BeMgSi₂As₄ [I4̄2m] by DFT-PBEsol -> bulk modulus B 72 GPa
Sr₂AuAl [Amm2] by DFT-PBEsol -> mean atomic volume 30.5 A^3/atom
BaRhGa4 [Pmma] by DFT-r2SCAN -> free-carrier plasma energy without interband screening 3.92 eV, lowest bare plasma energy over all polarisations 3.24 eV, ħω of the lowest plasmon 12.68 eV, percentage of solar radiation absorbed by an opaque slab 44 %, visible light transmittance of a 10 nm film 24 %, energy width ΔE of the hyperbolic window 0.00 eV
Ge₂Sb₂Te₅(0001) [P3̄m1] on Ba₄Sb₂O(001) [I4/mmm] by r2SCAN+rVV10 -> interfacial work of separation 0.46 J m⁻², shortest nearest-neighbour distance across the interface 3.48 Å, interfacial dipole 0.54 eV
amorphous La54Zr46 oxide by DFT-r2SCAN (remark: a learned potential made the glass) -> ε(0) 26.094
C₂H₅KN₃O₄PS [P1̄] by DFT-HSE06 -> computed minimum direct band gap 5.19 eV, computed electronic band gap E_g with SOC included 5.16 eV
Pb4La2SnTe9 [C2/m], (001) surface by r2SCAN+rVV10 -> valence band maximum below the vacuum level 5.47 eV
ZrNbNi₂Si₄ [P4mm] by vdW-DF3-opt2 -> mean atomic volume 14.4 A^3/atom
columbite-type magnesium niobate by DFT-r2SCAN -> gravimetric heat capacity (T = 300 K) 0.547 J g⁻¹ K⁻¹
NiAuSn₄ [P2₁/c] by DFT-r2SCAN -> Ni–Sn nearest-neighbor distance 2.49 Å, Au–Sn nearest-neighbor distance 2.76 Å
Cd/6H-SiC(0001̄) interface by DFT-r2SCAN -> γ_int 1.66 J m⁻²
(NH₄)₂TiF₅ [Pnma] by r2SCAN+U+rVV10 -> conduction-band density-of-states effective mass 15 mₑ, effective density of states for electrons at T = 300 K 1.5e+21 per cm³, CB1–CB2 separation within the CBM spin channel 0.00 eV, separation between the spin-up and spin-down conduction band minima 0.65 eV, hole mass 13 mₑ, m*_DOS,h 11 mₑ